Ni2As [Cmc21] by r2SCAN → ΔE_f -0.24 eV per atom
LiCuZnIn2Te5 [P1] by r2SCAN+rVV10 → ΔE_f -0.52 eV per atom